Within r²SCAN, orthorhombic Pd3Rh2Y (space group Cmmm) is found to have a free-carrier plasma frequency of 5.08 eV, a root-mean-square Fermi velocity of 4.57 ×10⁵ m/s, a product of electrical resistivity ρ and carrier mean free path λ of 9.42 ×10⁻¹⁶ Ω m², a lowest plasma frequency ω_p of 4.16 eV, a maximum plasma frequency of 5.58 eV and a ρ × λ (best axis) of 7.36 ×10⁻¹⁶ Ω m².
Within r2SCAN+rVV10, monoclinic CuTlAsSe3 (space group P21/m) is found to have a free-carrier plasma frequency of 2.06 eV, a root-mean-square Fermi velocity of 3.26 ×10⁵ m/s, a product of electrical resistivity ρ and carrier mean free path λ of 39.0 ×10⁻¹⁶ Ω m², a lowest plasma frequency ω_p of 1.02 eV, a maximum plasma frequency of 2.56 eV and a ρ × λ (best axis) of 25.9 ×10⁻¹⁶ Ω m².
Within r²SCAN, orthorhombic MnMg2SrN4 (space group Pmn21) is found to have a free-carrier plasma frequency of 0.26 eV, a root-mean-square Fermi velocity of 0.76 ×10⁵ m/s, a product of electrical resistivity ρ and carrier mean free path λ of 616 ×10⁻¹⁶ Ω m², a lowest plasma frequency ω_p of 0.23 eV, a maximum plasma frequency of 0.29 eV and a ρ × λ (best axis) of 557 ×10⁻¹⁶ Ω m².
tetragonal CuRhNi2 (space group I4/mmm) was studied in r²SCAN, where its free-carrier plasma frequency equals 5.37 eV, its root-mean-square Fermi velocity equals 3.63 ×10⁵ m/s, its product of electrical resistivity ρ and carrier mean free path λ equals 7.42 ×10⁻¹⁶ Ω m², its lowest plasma frequency ω_p equals 4.35 eV, its maximum plasma frequency equals 5.81 eV and its ρ × λ (best axis) equals 6.24 ×10⁻¹⁶ Ω m².
Within r²SCAN, CrNi6Pt2 (space group C2/m) is found to have a free-carrier plasma frequency of 3.70 eV, a root-mean-square Fermi velocity of 2.65 ×10⁵ m/s, a product of electrical resistivity ρ and carrier mean free path λ of 11.0 ×10⁻¹⁶ Ω m², a lowest plasma frequency ω_p of 2.92 eV, a maximum plasma frequency of 4.11 eV and a ρ × λ (best axis) of 8.76 ×10⁻¹⁶ Ω m².
La2IrSi (space group P21/m) was studied in r²SCAN, where its free-carrier plasma frequency equals 2.62 eV, its root-mean-square Fermi velocity equals 2.95 ×10⁵ m/s, its product of electrical resistivity ρ and carrier mean free path λ equals 22.6 ×10⁻¹⁶ Ω m², its lowest plasma frequency ω_p equals 1.98 eV, its maximum plasma frequency equals 3.35 eV and its ρ × λ (best axis) equals 14.8 ×10⁻¹⁶ Ω m².
Within r²SCAN, trigonal In6PdCa2 (space group P-3m1) is found to have a free-carrier plasma frequency of 5.19 eV, a root-mean-square Fermi velocity of 7.67 ×10⁵ m/s, a product of electrical resistivity ρ and carrier mean free path λ of 14.5 ×10⁻¹⁶ Ω m², a lowest plasma frequency ω_p of 4.93 eV, a maximum plasma frequency of 5.31 eV and a ρ × λ (best axis) of 14.0 ×10⁻¹⁶ Ω m².
Within r²SCAN, monoclinic Ti4AsSe5 (space group C2/m) is found to have a free-carrier plasma frequency of 2.36 eV, a root-mean-square Fermi velocity of 2.78 ×10⁵ m/s, a product of electrical resistivity ρ and carrier mean free path λ of 26.4 ×10⁻¹⁶ Ω m², a lowest plasma frequency ω_p of 1.46 eV, a maximum plasma frequency of 3.11 eV and a ρ × λ (best axis) of 16.4 ×10⁻¹⁶ Ω m².
Within r²SCAN, orthorhombic Ga4NiNd (space group Cmcm) is found to have a free-carrier plasma frequency of 4.60 eV, a root-mean-square Fermi velocity of 6.56 ×10⁵ m/s, a product of electrical resistivity ρ and carrier mean free path λ of 16.6 ×10⁻¹⁶ Ω m², a lowest plasma frequency ω_p of 3.48 eV, a maximum plasma frequency of 5.25 eV and a ρ × λ (best axis) of 13.1 ×10⁻¹⁶ Ω m².
Y3PtAgAuIn3 (space group P-6) was studied in r²SCAN, where its free-carrier plasma frequency equals 3.70 eV, its root-mean-square Fermi velocity equals 5.78 ×10⁵ m/s, its product of electrical resistivity ρ and carrier mean free path λ equals 21.5 ×10⁻¹⁶ Ω m², its lowest plasma frequency ω_p equals 2.48 eV, its maximum plasma frequency equals 5.37 eV and its ρ × λ (best axis) equals 10.9 ×10⁻¹⁶ Ω m².
Within r²SCAN, hexagonal Sn3Ir2NiLa3 (space group P-62m) is found to have a free-carrier plasma frequency of 2.93 eV, a root-mean-square Fermi velocity of 4.13 ×10⁵ m/s, a product of electrical resistivity ρ and carrier mean free path λ of 26.1 ×10⁻¹⁶ Ω m², a lowest plasma frequency ω_p of 2.36 eV, a maximum plasma frequency of 3.81 eV and a ρ × λ (best axis) of 16.6 ×10⁻¹⁶ Ω m².
Within r²SCAN, rhombohedral Zr2GeSb (space group R-3m) is found to have a free-carrier plasma frequency of 4.14 eV, a root-mean-square Fermi velocity of 5.51 ×10⁵ m/s, a product of electrical resistivity ρ and carrier mean free path λ of 16.3 ×10⁻¹⁶ Ω m², a lowest plasma frequency ω_p of 2.65 eV, a maximum plasma frequency of 4.71 eV and a ρ × λ (best axis) of 12.8 ×10⁻¹⁶ Ω m².
Within r²SCAN, orthorhombic Ga2Ca2BaGe2 (space group Immm) is found to have a free-carrier plasma frequency of 2.59 eV, a root-mean-square Fermi velocity of 5.13 ×10⁵ m/s, a product of electrical resistivity ρ and carrier mean free path λ of 38.2 ×10⁻¹⁶ Ω m², a lowest plasma frequency ω_p of 1.11 eV, a maximum plasma frequency of 3.44 eV and a ρ × λ (best axis) of 22.1 ×10⁻¹⁶ Ω m².
Within r²SCAN, rhombohedral Ga2Cu15Ca2 (space group R-3m) is found to have a free-carrier plasma frequency of 4.99 eV, a root-mean-square Fermi velocity of 5.94 ×10⁵ m/s, a product of electrical resistivity ρ and carrier mean free path λ of 12.4 ×10⁻¹⁶ Ω m², a lowest plasma frequency ω_p of 4.97 eV, a maximum plasma frequency of 5.03 eV and a ρ × λ (best axis) of 12.3 ×10⁻¹⁶ Ω m².
tetragonal Sn5In2Ir5 (space group I4mm) was studied in r²SCAN, where its free-carrier plasma frequency equals 2.64 eV, its root-mean-square Fermi velocity equals 3.00 ×10⁵ m/s, its product of electrical resistivity ρ and carrier mean free path λ equals 24.1 ×10⁻¹⁶ Ω m², its lowest plasma frequency ω_p equals 2.57 eV, its maximum plasma frequency equals 2.68 eV and its ρ × λ (best axis) equals 23.9 ×10⁻¹⁶ Ω m².
Within r²SCAN, Sr8MgAg2 (space group C2/m) is found to have a free-carrier plasma frequency of 2.21 eV, a root-mean-square Fermi velocity of 3.16 ×10⁵ m/s, a product of electrical resistivity ρ and carrier mean free path λ of 34.4 ×10⁻¹⁶ Ω m², a lowest plasma frequency ω_p of 1.86 eV, a maximum plasma frequency of 2.41 eV and a ρ × λ (best axis) of 29.3 ×10⁻¹⁶ Ω m².
Mg4Pt15Zn (space group P4/mmm) was studied in r²SCAN, where its free-carrier plasma frequency equals 5.74 eV, its root-mean-square Fermi velocity equals 4.45 ×10⁵ m/s, its product of electrical resistivity ρ and carrier mean free path λ equals 7.59 ×10⁻¹⁶ Ω m², its lowest plasma frequency ω_p equals 5.21 eV, its maximum plasma frequency equals 5.98 eV and its ρ × λ (best axis) equals 7.00 ×10⁻¹⁶ Ω m².
Within r²SCAN, cubic InPt4Ba (space group F-43m) is found to have a free-carrier plasma frequency of 3.73 eV, a root-mean-square Fermi velocity of 5.89 ×10⁵ m/s and a product of electrical resistivity ρ and carrier mean free path λ of 21.3 ×10⁻¹⁶ Ω m².
Within r²SCAN, LaPtCuIn5 (space group Imm2) is found to have a free-carrier plasma frequency of 4.06 eV, a root-mean-square Fermi velocity of 6.63 ×10⁵ m/s, a product of electrical resistivity ρ and carrier mean free path λ of 21.0 ×10⁻¹⁶ Ω m², a lowest plasma frequency ω_p of 3.55 eV, a maximum plasma frequency of 4.73 eV and a ρ × λ (best axis) of 16.2 ×10⁻¹⁶ Ω m².
tetragonal RuMgP (space group P4/nmm) was studied in r²SCAN, where its free-carrier plasma frequency equals 4.18 eV, its root-mean-square Fermi velocity equals 4.46 ×10⁵ m/s, its product of electrical resistivity ρ and carrier mean free path λ equals 13.8 ×10⁻¹⁶ Ω m², its lowest plasma frequency ω_p equals 2.35 eV, its maximum plasma frequency equals 4.84 eV and its ρ × λ (best axis) equals 10.4 ×10⁻¹⁶ Ω m².
Y3Mg3IrPt2 (space group P-62m) was studied in r²SCAN, where its free-carrier plasma frequency equals 3.05 eV, its root-mean-square Fermi velocity equals 3.57 ×10⁵ m/s, its product of electrical resistivity ρ and carrier mean free path λ equals 20.1 ×10⁻¹⁶ Ω m², its lowest plasma frequency ω_p equals 2.41 eV, its maximum plasma frequency equals 4.04 eV and its ρ × λ (best axis) equals 10.6 ×10⁻¹⁶ Ω m².
rhombohedral Rh3Mg2CaO8 (space group R3m) was studied in r²SCAN, where its free-carrier plasma frequency equals 0.34 eV, its root-mean-square Fermi velocity equals 1.06 ×10⁵ m/s, its product of electrical resistivity ρ and carrier mean free path λ equals 451 ×10⁻¹⁶ Ω m², its lowest plasma frequency ω_p equals 0.05 eV, its maximum plasma frequency equals 0.42 eV and its ρ × λ (best axis) equals 303 ×10⁻¹⁶ Ω m².
Within r²SCAN, orthorhombic Ga5CuIr6 (space group Cmmm) is found to have a free-carrier plasma frequency of 5.19 eV, a root-mean-square Fermi velocity of 8.47 ×10⁵ m/s, a product of electrical resistivity ρ and carrier mean free path λ of 16.1 ×10⁻¹⁶ Ω m², a lowest plasma frequency ω_p of 4.80 eV, a maximum plasma frequency of 5.49 eV and a ρ × λ (best axis) of 14.7 ×10⁻¹⁶ Ω m².
Within r2SCAN+rVV10, Ba2LaIn2Bi4 (space group C2/m) is found to have a free-carrier plasma frequency of 2.26 eV, a root-mean-square Fermi velocity of 4.37 ×10⁵ m/s, a product of electrical resistivity ρ and carrier mean free path λ of 46.1 ×10⁻¹⁶ Ω m², a lowest plasma frequency ω_p of 1.35 eV, a maximum plasma frequency of 2.83 eV and a ρ × λ (best axis) of 33.0 ×10⁻¹⁶ Ω m².